Q: What does r²SCAN give for the (110) CaAlO$_{4}$B surface (Ccc2) (terminated by Ca over O and B)?
A: The calculated gap at face is 4.83 eV.

Task: estimate the HSE06 result for pyrochlore Ta$_{2}$Sn$_{2}$O$_{7}$.
Answer: electronic permittivity 6.31, refractive index 2.51, birefringence 0.000, reflectance below the gap 0.185 and electronic polarisability 22.9 Å³ per formula unit